{"compound": "K2SrPbSi2O7", "space_group": "#143", "system": "with the lattice vectors of K2SrPbGe2O7", "method": "r2SCAN", "absorption edge at α = 10 μm⁻¹ [eV]": 4.191, "reflectance R at λ = 589 nm [%]": 7.883, "refractive index n (λ = 589 nm)": 1.781, "extinction coefficient at 589 nm": 0.000, "refractive index n (λ = 193 nm)": 1.675, "extinction coefficient at 193 nm": 0.522}
{"compound": "Co2CrGaO6", "space_group": "R3", "method": "PBEsol", "absorption edge at α = 10 μm⁻¹ [eV]": 0.672, "reflectance R at λ = 589 nm [%]": 40.84, "refractive index n (λ = 589 nm)": 2.115, "extinction coefficient at 589 nm": 2.144, "refractive index n (λ = 193 nm)": 1.802, "extinction coefficient at 193 nm": 1.408}
{"compound": "Sr2MnZnO2SeS", "space_group": "#156", "system": "superlattice with 2/2 periodicity", "method": "PBEsol", "remark": "doubtful: the result may have an error that comes from the set-up or the analysis", "absorption edge at α = 10 μm⁻¹ [eV]": 3.199}
{"compound": "TaVP2O10", "space_group": "#99", "system": "pressurized to 4 GPa", "method": "HSE06", "absorption edge at α = 10 μm⁻¹ [eV]": 3.681, "reflectance R at λ = 589 nm [%]": 10.99, "refractive index n (λ = 589 nm)": 1.992, "extinction coefficient at 589 nm": 0.000, "refractive index n (λ = 193 nm)": 2.035, "extinction coefficient at 193 nm": 0.338}
{"compound": "Al4CO4", "space_group": "Cmc21", "system": "+2.25% shear strain between [010] and [100]", "measured": "unstrained Al4CO4 (orthorhombic): refractive index = 1.985 (at 589 nm, least principal value)", "method": "evGW0@r2SCAN", "absorption edge at α = 10 μm⁻¹ [eV]": 7.149, "reflectance R at λ = 589 nm [%]": 6.573, "refractive index n (λ = 589 nm)": 1.690, "extinction coefficient at 589 nm": 0.000, "refractive index n (λ = 193 nm)": 1.980, "extinction coefficient at 193 nm": 0.003}
{"compound": "TeO3", "space_group": "P-421c", "method": "rev-vdW-DF2", "absorption edge at α = 10 μm⁻¹ [eV]": 1.334, "reflectance R at λ = 589 nm [%]": 23.55, "refractive index n (λ = 589 nm)": 2.549, "extinction coefficient at 589 nm": 0.862, "refractive index n (λ = 193 nm)": 2.276, "extinction coefficient at 193 nm": 0.961}
{"compound": "calcite-type GaBO3", "space_group": "R-3c", "system": "on the lattice of IrBO3", "method": "r2SCAN", "absorption edge at α = 10 μm⁻¹ [eV]": 6.007, "reflectance R at λ = 589 nm [%]": 9.343, "refractive index n (λ = 589 nm)": 1.880, "extinction coefficient at 589 nm": 0.000, "refractive index n (λ = 193 nm)": 2.423, "extinction coefficient at 193 nm": 0.379}
{"compound": "Zn2LuSbO6", "space_group": "#12", "method": "PBE0", "absorption edge at α = 10 μm⁻¹ [eV]": 5.678, "reflectance R at λ = 589 nm [%]": 9.727, "refractive index n (λ = 589 nm)": 1.907, "extinction coefficient at 589 nm": 0.000, "refractive index n (λ = 193 nm)": 2.209, "extinction coefficient at 193 nm": 0.233}
{"compound": "YAuO2", "space_group": "#166", "method": "mBJ", "absorption edge at α = 10 μm⁻¹ [eV]": 3.378, "reflectance R at λ = 589 nm [%]": 15.50, "refractive index n (λ = 589 nm)": 2.299, "extinction coefficient at 589 nm": 0.000, "refractive index n (λ = 193 nm)": 2.086, "extinction coefficient at 193 nm": 0.657}
{"compound": "cubic GeTe", "space_group": "Fm-3m", "measured": "GeTe (distorted rock-salt, R3m): refractive index = 6 (electronic part, low-frequency (long-wavelength) limit)", "method": "LDA", "absorption edge at α = 10 μm⁻¹ [eV]": 0.501, "reflectance R at λ = 589 nm [%]": 80.89, "refractive index n (λ = 589 nm)": 2.785, "extinction coefficient at 589 nm": 6.631, "refractive index n (λ = 193 nm)": 1.734, "extinction coefficient at 193 nm": 2.317}
{"compound": "BaPb2Te3", "space_group": "P-3m1", "system": "-1% biaxial strain in the (0001) plane", "method": "LDA", "absorption edge at α = 10 μm⁻¹ [eV]": 1.800, "reflectance R at λ = 589 nm [%]": 53.48, "refractive index n (λ = 589 nm)": 5.954, "extinction coefficient at 589 nm": 1.685, "refractive index n (λ = 193 nm)": 1.390, "extinction coefficient at 193 nm": 1.324}
{"compound": "Ir4BiSb3Se4", "space_group": "#146", "method": "TASK", "absorption edge at α = 10 μm⁻¹ [eV]": 2.011, "reflectance R at λ = 589 nm [%]": 45.73, "refractive index n (λ = 589 nm)": 5.080, "extinction coefficient at 589 nm": 0.688, "refractive index n (λ = 193 nm)": 1.894, "extinction coefficient at 193 nm": 2.362}
{"compound": "ZnN4H8Cl2", "space_group": "C2/m", "method": "r2SCAN", "absorption edge at α = 10 μm⁻¹ [eV]": 6.065, "reflectance R at λ = 589 nm [%]": 7.849, "refractive index n (λ = 589 nm)": 1.778, "extinction coefficient at 589 nm": 0.000, "refractive index n (λ = 193 nm)": 2.256, "extinction coefficient at 193 nm": 0.300}
{"compound": "Hf2TiS5Se", "space_group": "P3m1", "system": "on the lattice of Hf2SnS5Se", "method": "rev-vdW-DF2", "absorption edge at α = 10 μm⁻¹ [eV]": 1.508, "reflectance R at λ = 589 nm [%]": 44.03, "refractive index n (λ = 589 nm)": 3.809, "extinction coefficient at 589 nm": 2.023, "refractive index n (λ = 193 nm)": 1.929, "extinction coefficient at 193 nm": 1.720}
{"compound": "Sr2ZrO2Te2", "space_group": "#139", "method": "CAM-B3LYP", "absorption edge at α = 10 μm⁻¹ [eV]": 4.558, "reflectance R at λ = 589 nm [%]": 15.08, "refractive index n (λ = 589 nm)": 2.269, "extinction coefficient at 589 nm": 0.000, "refractive index n (λ = 193 nm)": 2.524, "extinction coefficient at 193 nm": 0.800}
{"compound": "Ti3Pt3GeSi2", "space_group": "#44", "method": "r2SCAN", "absorption edge at α = 10 μm⁻¹ [eV]": 2.086, "reflectance R at λ = 589 nm [%]": 55.03, "refractive index n (λ = 589 nm)": 6.699, "extinction coefficient at 589 nm": 0.565, "refractive index n (λ = 193 nm)": 1.938, "extinction coefficient at 193 nm": 2.549}
{"compound": "bismuth sulphide", "space_group": "#114", "method": "r2SCAN", "absorption edge at α = 10 μm⁻¹ [eV]": 2.203, "reflectance R at λ = 589 nm [%]": 37.20, "refractive index n (λ = 589 nm)": 4.111, "extinction coefficient at 589 nm": 0.251, "refractive index n (λ = 193 nm)": 1.078, "extinction coefficient at 193 nm": 1.903}
{"compound": "LuSbO4", "space_group": "I41/amd", "method": "HSE06", "absorption edge at α = 10 μm⁻¹ [eV]": 5.077, "reflectance R at λ = 589 nm [%]": 9.214, "refractive index n (λ = 589 nm)": 1.872, "extinction coefficient at 589 nm": 0.000, "refractive index n (λ = 193 nm)": 2.165, "extinction coefficient at 193 nm": 0.554}
{"compound": "calcium dihydride", "space_group": "#136", "method": "OFR2", "absorption edge at α = 10 μm⁻¹ [eV]": 4.060, "reflectance R at λ = 589 nm [%]": 10.02, "refractive index n (λ = 589 nm)": 1.926, "extinction coefficient at 589 nm": 0.000, "refractive index n (λ = 193 nm)": 1.872, "extinction coefficient at 193 nm": 0.738}
{"compound": "Ruddlesden–Popper K3Cd2F7", "space_group": "#139", "method": "HSE06", "absorption edge at α = 10 μm⁻¹ [eV]": 7.316, "reflectance R at λ = 589 nm [%]": 2.959, "refractive index n (λ = 589 nm)": 1.415, "extinction coefficient at 589 nm": 0.000, "refractive index n (λ = 193 nm)": 1.572, "extinction coefficient at 193 nm": 0.001}
{"compound": "chalcopyrite CuBSe2", "method": "TASK", "absorption edge at α = 10 μm⁻¹ [eV]": 3.085, "reflectance R at λ = 589 nm [%]": 25.27, "refractive index n (λ = 589 nm)": 3.022, "extinction coefficient at 589 nm": 0.000, "refractive index n (λ = 193 nm)": 2.648, "extinction coefficient at 193 nm": 1.405}